First-principles data

Within PBEsol, at the ground state's structure, tetragonal BaY$_2$SiO$_3$N$_2$ in I4cm, #108 is found to have an estimated depth of Ce³⁺'s 5d level below the conduction band of 0.51 eV.